We ran DFT (PBE) on AsFeNi<sub>2</sub>O<sub>6</sub> (space group No. 146) and found that its unit cell volume (hexagonal axes) is 293.7 Å³, its number of atoms in the cell is 30 and its volume per atom is 9.789 Å³.
When Ba2PdNiSb2 (space group P-6m2) is calculated with GAM, the unit cell volume (Z = 1) is 186.9 Å³.
When ordered HgSe<sub>0.4</sub>Te<sub>0.6</sub> (space group No. 8) is calculated with MACE-MPA-0+D3(BJ) (machine-learned potential), the unit cell volume is 661.2 Å³ and the number of atoms in the cell is 20.
When rutile VO2 (space group P42/mnm) is calculated with SevenNet-l3i5 (machine-learned potential) (remark: doubtful: it relaxed to a cell whose proportions differ from the given one's by over 8%), the unit cell volume (Z = 2) is 61.86 Å³.
We ran DFT (r2SCAN) on intermetallic V<sub>2</sub>MnFe (space group No. 225) and found that its unit cell volume (16 atoms) is 211.8 Å³.
When cubic silicon diphosphide is calculated with DFT (r2SCAN), the unit cell volume (12 atoms) is 187.7 Å³.
When intermetallic SrAuSn<sub>3</sub> (space group No. 107) is calculated with DFT (r2SCAN), the unit cell volume is 277.9 Å³, the number of atoms in the cell is 10 and the volume per atom is 27.79 Å³.
When intermetallic La<sub>3</sub>Rh<sub>2</sub>In<sub>3</sub> (space group No. 189) is calculated with vdW-DF3-opt1, the unit cell volume is 199.9 Å³ and the number of atoms in the cell is 8.
We ran DFT (PBEsol) on Ga7P2N4Sb (space group R3m) and found that its unit cell volume (hexagonal axes, Z = 3) is 659.0 Å³.
We ran r²SCAN+U on the calcium manganese protactinium oxide Ca<sub>2</sub>MnPaO<sub>6</sub> (space group No. 14) and found that its unit cell volume (20 atoms) is 265.8 Å³ and its volume per atom is 13.29 Å³.
We ran MACE-MPA-0 (machine-learned potential) on intermetallic Pd<sub>4</sub>Ni (space group No. 71) and found that its unit cell volume (10 atoms) is 146.3 Å³.
We ran DFT (r2SCAN) on the calcium copper germanide CaCuGe<sub>3</sub> (space group No. 223) and found that its unit cell volume (Z = 8) is 764.8 Å³ and its volume per atom is 19.12 Å³.
When intermetallic Mg<sub>4</sub>Au<sub>3</sub>Pb (space group No. 166) is calculated with DFT (PBEsol), the unit cell volume (hexagonal axes, Z = 3) is 455.0 Å³.
We ran RPBE+D3 on B<sub>6</sub>P (boron subphosphide) (space group No. 166) and found that its unit cell volume (hexagonal axes, Z = 6) is 368.2 Å³.
When intermetallic V<sub>2</sub>RhPt<sub>3</sub> (space group No. 25) is calculated with r²SCAN+SOC, the unit cell volume (Z = 1) is 85.02 Å³ and the volume per atom is 14.17 Å³.
We ran DFT (PBEsol) on the lead silicide PbSi<sub>9</sub> (space group No. 119) and found that its unit cell volume is 431.4 Å³, its number of atoms in the cell is 20 and its volume per atom is 21.57 Å³.